Simulation summary

Compound & Space group & System & Theory & Result \\
\hline
Ni0.333Mg0.667Ta2O6 & P42/mnm & random alloy & r2SCAN+U & alloy mixing energy E_mix 0.0 meV atom⁻¹; regular solution parameter Ω -0.001 eV per shared site; net spin moment m_s 0.00 μB/atom; volumetric mass density 8.01 g cm⁻³; deviation from Vegard's law, (V − V_Vegard)/V_Vegard 0.0 % \\
Fe3La2SrO9 & P21/c & - & r2SCAN+U & total magnetic moment per atom 0.3 μB/atom \\